First-principles data

[Boltzmann equation in r2SCAN] Al4CO4 (aluminum tetraoxycarbide) (Cmc21): r2SCAN BTE coherent share of κ_lat at 300 K = 0.55 %, lattice thermal conductivity anisotropy κ_max/κ_min at 300 K (r2SCAN) = 1.6, κ_lat along the lowest-conductivity axis (T = 300 K, r²SCAN) = 37.1 W/m·K, mean phonon Γ/ω (r2SCAN, 300 K) = 0.4 %, r2SCAN BTE lattice thermal conductivity at 300 K, averaged over x, y and z = 47.73 W/m·K
[Boltzmann equation in r2SCAN] Cs3Ta(O2)4 (cesium tetraperoxotantalate) (I-42m): r2SCAN BTE coherent share of κ_lat at 300 K = 30.00 %, lattice thermal conductivity anisotropy κ_max/κ_min at 300 K (r2SCAN) = 1.05, κ_lat along the lowest-conductivity axis (T = 300 K, r²SCAN) = 0.71 W/m·K, mean phonon Γ/ω (r2SCAN, 300 K) = 7.0 %, r2SCAN BTE lattice thermal conductivity at 300 K, averaged over x, y and z = 0.72 W/m·K
[Boltzmann equation in r2SCAN+rVV10] Ag1 Cu1 Ga2 S2 Te2 (C2): r2SCAN BTE coherent share of κ_lat at 300 K = 8.90 %, lattice thermal conductivity anisotropy κ_max/κ_min at 300 K (dispersion-corrected r2SCAN) = 1.64, smallest principal value of the lattice thermal conductivity tensor at 300 K from r²SCAN with van der Waals interactions = 0.96 W/m·K, mean phonon Γ/ω (r2SCAN+vdW, 300 K) = 3.8 %, r2SCAN BTE lattice thermal conductivity at 300 K, averaged over x, y and z = 1.23 W/m·K
[Boltzmann equation in r2SCAN] Br1 Cl1 Cs1 In1 O3 Te1 (P21/c): r2SCAN BTE coherent share of κ_lat at 300 K = 50.28 %, κph anisotropy ratio (max/min, 300 K, r2SCAN-BTE) = 2.28, 300 K lattice thermal conductivity (LTC) in the lowest-κ direction from r2SCAN Boltzmann transport calculations = 0.25 W/m·K, r2SCAN Boltzmann-equation mean phonon linewidth relative to frequency at 300 K = 7.76 %, directionally averaged lattice contribution to the thermal conductivity at 300 K (DFT, r2SCAN) = 0.40 W/m·K
[Boltzmann equation in r2SCAN] B1 calcium polonide: r2SCAN BTE coherent share of κ_lat at 300 K = 0.65 %, κph anisotropy ratio (max/min, 300 K, r2SCAN-BTE) = 1.00, 300 K lattice thermal conductivity (LTC) in the lowest-κ direction from r2SCAN Boltzmann transport calculations = 8.05 W/m·K, r2SCAN Boltzmann-equation mean phonon linewidth relative to frequency at 300 K = 2.23 %, directionally averaged lattice contribution to the thermal conductivity at 300 K (DFT, r2SCAN) = 8 W/m·K
[Boltzmann equation in r2SCAN] Cu2MgSnSe4 (copper magnesium tin selenide) (I-4): r2SCAN BTE coherent share of κ_lat at 300 K = 2.00 %, lattice thermal conductivity anisotropy κ_max/κ_min at 300 K (r2SCAN) = 1.05, κ_lat along the lowest-conductivity axis (T = 300 K, r²SCAN) = 4.47 W/m·K, mean phonon Γ/ω (r2SCAN, 300 K) = 2.3 %, r2SCAN BTE lattice thermal conductivity at 300 K, averaged over x, y and z = 4.55 W/m·K
[Boltzmann equation in r2SCAN] MgCd2S3 (Cmc21): r2SCAN BTE coherent share of κ_lat at 300 K = 1.26 %, κph anisotropy ratio (max/min, 300 K, r2SCAN-BTE) = 1.24, κ_lat along the lowest-conductivity axis (T = 300 K, r²SCAN) = 5.99 W/m·K, r2SCAN Boltzmann-equation mean phonon linewidth relative to frequency at 300 K = 1.40 %, r2SCAN BTE lattice thermal conductivity at 300 K, averaged over x, y and z = 6.69 W/m·K
[Boltzmann equation in r2SCAN] Bi1 O5 V1 Zn1 (P21/c): r2SCAN BTE coherent share of κ_lat at 300 K = 27.87 %, lattice thermal conductivity anisotropy κ_max/κ_min at 300 K (r2SCAN) = 1.3, κ_lat along the lowest-conductivity axis (T = 300 K, r²SCAN) = 1.38 W/m·K, mean phonon Γ/ω (r2SCAN, 300 K) = 4.5 %, r2SCAN BTE lattice thermal conductivity at 300 K, averaged over x, y and z = 1.61 W/m·K
[Boltzmann equation in r2SCAN] Ga2 Pd1 (Fm-3m): r2SCAN BTE coherent share of κ_lat at 300 K = 8.41 %, r2SCAN Boltzmann-equation mean phonon linewidth relative to frequency at 300 K = 5.26 %
[Boltzmann equation in r2SCAN] zinc-blende beryllium polonide: r2SCAN BTE coherent share of κ_lat at 300 K = 0.26 %, κph anisotropy ratio (max/min, 300 K, r2SCAN-BTE) = 1.00, 300 K lattice thermal conductivity (LTC) in the lowest-κ direction from r2SCAN Boltzmann transport calculations = 49.22 W/m·K, r2SCAN Boltzmann-equation mean phonon linewidth relative to frequency at 300 K = 0.61 %, directionally averaged lattice contribution to the thermal conductivity at 300 K (DFT, r2SCAN) = 49.2 W/m·K
[Boltzmann equation in r2SCAN] Mg4 S1 Se3 (R3m): r2SCAN BTE coherent share of κ_lat at 300 K = 0.96 %, κph anisotropy ratio (max/min, 300 K, r2SCAN-BTE) = 1.48, 300 K lattice thermal conductivity (LTC) in the lowest-κ direction from r2SCAN Boltzmann transport calculations = 12.91 W/m·K, r2SCAN Boltzmann-equation mean phonon linewidth relative to frequency at 300 K = 0.71 %, directionally averaged lattice contribution to the thermal conductivity at 300 K (DFT, r2SCAN) = 17.1 W/m·K
[Boltzmann equation in r2SCAN] Ba2 O1 Te1 (P4/nmm): r2SCAN BTE coherent share of κ_lat at 300 K = 5.25 %, κph anisotropy ratio (max/min, 300 K, r2SCAN-BTE) = 2.27, κ_lat along the lowest-conductivity axis (T = 300 K, r²SCAN) = 1.39 W/m·K, r2SCAN Boltzmann-equation mean phonon linewidth relative to frequency at 300 K = 3.16 %, r2SCAN BTE lattice thermal conductivity at 300 K, averaged over x, y and z = 2.55 W/m·K
[Boltzmann equation in r2SCAN] B1 Br1 Mg2 N2 (C2/c): r2SCAN BTE coherent share of κ_lat at 300 K = 6.34 %, κph anisotropy ratio (max/min, 300 K, r2SCAN-BTE) = 1.18, 300 K lattice thermal conductivity (LTC) in the lowest-κ direction from r2SCAN Boltzmann transport calculations = 4.07 W/m·K, r2SCAN Boltzmann-equation mean phonon linewidth relative to frequency at 300 K = 1.93 %, r2SCAN BTE lattice thermal conductivity at 300 K, averaged over x, y and z = 4.45 W/m·K
[Boltzmann equation in r2SCAN] α-ZnP2O6 (C2/c): r2SCAN BTE coherent share of κ_lat at 300 K = 9.34 %, lattice thermal conductivity anisotropy κ_max/κ_min at 300 K (r2SCAN) = 3.24, κ_lat along the lowest-conductivity axis (T = 300 K, r²SCAN) = 2.40 W/m·K, mean phonon Γ/ω (r2SCAN, 300 K) = 2.4 %, r2SCAN BTE lattice thermal conductivity at 300 K, averaged over x, y and z = 4.25 W/m·K
[Boltzmann equation in r2SCAN] Nb4 O15 Sr5 (P-3c1): r2SCAN BTE coherent share of κ_lat at 300 K = 40.12 %, r2SCAN Boltzmann-equation mean phonon linewidth relative to frequency at 300 K = 3.69 %
[Boltzmann equation in r2SCAN] O12 Sc4 Ti3 (P-1): r2SCAN BTE coherent share of κ_lat at 300 K = 30.54 %, κph anisotropy ratio (max/min, 300 K, r2SCAN-BTE) = 1.31, 300 K lattice thermal conductivity (LTC) in the lowest-κ direction from r2SCAN Boltzmann transport calculations = 3.02 W/m·K, r2SCAN Boltzmann-equation mean phonon linewidth relative to frequency at 300 K = 4.67 %, r2SCAN BTE lattice thermal conductivity at 300 K, averaged over x, y and z = 3.42 W/m·K, direction-averaged κL (r2SCAN, 300 K, 20 nm grains) = 2.41 W/m·K
[Boltzmann equation in r2SCAN] La3 N1 Te3 (Pnma): r2SCAN BTE coherent share of κ_lat at 300 K = 13.06 %, κph anisotropy ratio (max/min, 300 K, r2SCAN-BTE) = 2.22, 300 K lattice thermal conductivity (LTC) in the lowest-κ direction from r2SCAN Boltzmann transport calculations = 0.75 W/m·K, r2SCAN Boltzmann-equation mean phonon linewidth relative to frequency at 300 K = 3.21 %, directionally averaged lattice contribution to the thermal conductivity at 300 K (DFT, r2SCAN) = 1.06 W/m·K
[Boltzmann equation in r2SCAN] Cu2 In2 S5 Zn1 (Cm): r2SCAN BTE coherent share of κ_lat at 300 K = 2.00 %, κph anisotropy ratio (max/min, 300 K, r2SCAN-BTE) = 1.17, 300 K lattice thermal conductivity (LTC) in the lowest-κ direction from r2SCAN Boltzmann transport calculations = 7.56 W/m·K, r2SCAN Boltzmann-equation mean phonon linewidth relative to frequency at 300 K = 2.10 %, r2SCAN BTE lattice thermal conductivity at 300 K, averaged over x, y and z = 8.08 W/m·K
[Boltzmann equation in r2SCAN+rVV10] 2H-molybdenum disulfide (P63/mmc): r2SCAN BTE coherent share of κ_lat at 300 K = 0.00 %, κph anisotropy ratio (max/min, 300 K, r2SCAN-BTE) = 22.94, 300 K lattice thermal conductivity (LTC) in the lowest-κ direction from r2SCAN Boltzmann transport calculations = 4.33 W/m·K, r2SCAN Boltzmann-equation mean phonon linewidth relative to frequency at 300 K = 0.20 %, mean phonon thermal conductivity κph at 300 K calculated using r2SCAN with van der Waals corrections = 67.7 W/m·K [lab value: thermal conductivity = 52 W/(m K) (298 K, few-layer)]
[Boltzmann equation in r2SCAN] Ag1 Al1 Cd2 Se4 (I-42m): r2SCAN BTE coherent share of κ_lat at 300 K = 4.92 %, κph anisotropy ratio (max/min, 300 K, r2SCAN-BTE) = 1.03, 300 K lattice thermal conductivity (LTC) in the lowest-κ direction from r2SCAN Boltzmann transport calculations = 1.90 W/m·K, r2SCAN Boltzmann-equation mean phonon linewidth relative to frequency at 300 K = 3.46 %, directionally averaged lattice contribution to the thermal conductivity at 300 K (DFT, r2SCAN) = 1.92 W/m·K
[Boltzmann equation in r2SCAN] Bi3Al5O12 (Ia-3d): r2SCAN BTE coherent share of κ_lat at 300 K = 50.23 %, κph anisotropy ratio (max/min, 300 K, r2SCAN-BTE) = 1.00, 300 K lattice thermal conductivity (LTC) in the lowest-κ direction from r2SCAN Boltzmann transport calculations = 2.19 W/m·K, r2SCAN Boltzmann-equation mean phonon linewidth relative to frequency at 300 K = 3.60 %, directionally averaged lattice contribution to the thermal conductivity at 300 K (DFT, r2SCAN) = 2.2 W/m·K
[Boltzmann equation in r2SCAN] Sc2(CN2)3 (scandium carbodiimide) (R-3c): r2SCAN BTE coherent share of κ_lat at 300 K = 9.68 %, κph anisotropy ratio (max/min, 300 K, r2SCAN-BTE) = 1.64, 300 K lattice thermal conductivity (LTC) in the lowest-κ direction from r2SCAN Boltzmann transport calculations = 4.06 W/m·K, mean phonon Γ/ω (r2SCAN, 300 K) = 2.2 %, directionally averaged lattice contribution to the thermal conductivity at 300 K (DFT, r2SCAN) = 4.94 W/m·K
[Boltzmann equation in r2SCAN+rVV10] Mg1 Se1 Te1 Zn1 (R3m): r2SCAN BTE coherent share of κ_lat at 300 K = 0.50 %, κph anisotropy ratio (max/min, 300 K, r2SCAN-BTE) = 1.37, 300 K lattice thermal conductivity (LTC) in the lowest-κ direction from r2SCAN Boltzmann transport calculations = 11.01 W/m·K, r2SCAN Boltzmann-equation mean phonon linewidth relative to frequency at 300 K = 0.87 %, mean phonon thermal conductivity κph at 300 K calculated using r2SCAN with van der Waals corrections = 13.7 W/m·K
[Boltzmann equation in r2SCAN] As1 Na1 Nb2 O8 (P21/c): r2SCAN BTE coherent share of κ_lat at 300 K = 30.49 %, κph anisotropy ratio (max/min, 300 K, r2SCAN-BTE) = 2.34, 300 K lattice thermal conductivity (LTC) in the lowest-κ direction from r2SCAN Boltzmann transport calculations = 1.19 W/m·K, r2SCAN Boltzmann-equation mean phonon linewidth relative to frequency at 300 K = 2.85 %, directionally averaged lattice contribution to the thermal conductivity at 300 K (DFT, r2SCAN) = 1.87 W/m·K
[Boltzmann equation in r2SCAN+rVV10] Hg1 Mg1 Se4 Zn2 (I-42m): r2SCAN BTE coherent share of κ_lat at 300 K = 4.00 %, κph anisotropy ratio (max/min, 300 K, r2SCAN-BTE) = 1.31, 300 K lattice thermal conductivity (LTC) in the lowest-κ direction from r2SCAN Boltzmann transport calculations = 1.97 W/m·K, r2SCAN Boltzmann-equation mean phonon linewidth relative to frequency at 300 K = 2.30 %, mean phonon thermal conductivity κph at 300 K calculated using r2SCAN with van der Waals corrections = 2.38 W/m·K
[Boltzmann equation in r2SCAN+rVV10] Ag1 Al1 Mg2 Te4 (I-42m): r2SCAN BTE coherent share of κ_lat at 300 K = 2.65 %, κph anisotropy ratio (max/min, 300 K, r2SCAN-BTE) = 1.00, 300 K lattice thermal conductivity (LTC) in the lowest-κ direction from r2SCAN Boltzmann transport calculations = 2.72 W/m·K, r2SCAN Boltzmann-equation mean phonon linewidth relative to frequency at 300 K = 1.49 %, r2SCAN BTE lattice thermal conductivity at 300 K, averaged over x, y and z = 2.72 W/m·K
[Boltzmann equation in r2SCAN+rVV10] Bi1 Ga3 In1 K1 Na3 Sb15 (Pm): r2SCAN BTE coherent share of κ_lat at 300 K = 17.00 %, κph anisotropy ratio (max/min, 300 K, r2SCAN-BTE) = 3.85, r2SCAN Boltzmann-equation mean phonon linewidth relative to frequency at 300 K = 4.00 %, r2SCAN BTE lattice thermal conductivity at 300 K, averaged over x, y and z = 0.69 W/m·K
[Boltzmann equation in r2SCAN+rVV10] rock-salt calcium telluride: r2SCAN BTE coherent share of κ_lat at 300 K = 0.46 %, κph anisotropy ratio (max/min, 300 K, r2SCAN-BTE) = 1.00, 300 K lattice thermal conductivity (LTC) in the lowest-κ direction from r2SCAN Boltzmann transport calculations = 11.61 W/m·K, r2SCAN Boltzmann-equation mean phonon linewidth relative to frequency at 300 K = 1.23 %, r2SCAN BTE lattice thermal conductivity at 300 K, averaged over x, y and z = 11.61 W/m·K, direction-averaged lattice thermal conductivity κL for 20 nm grains at 300 K from dispersion-corrected r2SCAN = 3.48 W/m·K
[Boltzmann equation in r2SCAN] ScAl3N4 (Cm): r2SCAN BTE coherent share of κ_lat at 300 K = 0.00 %, κph anisotropy ratio (max/min, 300 K, r2SCAN-BTE) = 1.53, 300 K lattice thermal conductivity (LTC) in the lowest-κ direction from r2SCAN Boltzmann transport calculations = 70.07 W/m·K, r2SCAN Boltzmann-equation mean phonon linewidth relative to frequency at 300 K = 0.30 %, r2SCAN BTE lattice thermal conductivity at 300 K, averaged over x, y and z = 84.59 W/m·K, direction-averaged κL (r2SCAN, 300 K, 20 nm grains) = 17.5 W/m·K
[Boltzmann equation in r2SCAN] Ag2 Mg1 S4 Sn1 (P-42m): r2SCAN BTE coherent share of κ_lat at 300 K = 13.12 %, κph anisotropy ratio (max/min, 300 K, r2SCAN-BTE) = 1.63, 300 K lattice thermal conductivity (LTC) in the lowest-κ direction from r2SCAN Boltzmann transport calculations = 0.75 W/m·K, r2SCAN Boltzmann-equation mean phonon linewidth relative to frequency at 300 K = 5.68 %, r2SCAN BTE lattice thermal conductivity at 300 K, averaged over x, y and z = 1.06 W/m·K, direction-averaged κL (r2SCAN, 300 K, 20 nm grains) = 0.719 W/m·K
[Boltzmann equation in r2SCAN] LaCuW2O8 (P-1): r2SCAN BTE coherent share of κ_lat at 300 K = 18.45 %, κph anisotropy ratio (max/min, 300 K, r2SCAN-BTE) = 1.32, 300 K lattice thermal conductivity (LTC) in the lowest-κ direction from r2SCAN Boltzmann transport calculations = 1.49 W/m·K, r2SCAN Boltzmann-equation mean phonon linewidth relative to frequency at 300 K = 4.03 %, r2SCAN BTE lattice thermal conductivity at 300 K, averaged over x, y and z = 1.74 W/m·K
[Boltzmann equation in r2SCAN] Hf3Al3N (Fd-3m): r2SCAN BTE coherent share of κ_lat at 300 K = 3.02 %, r2SCAN Boltzmann-equation mean phonon linewidth relative to frequency at 300 K = 0.61 %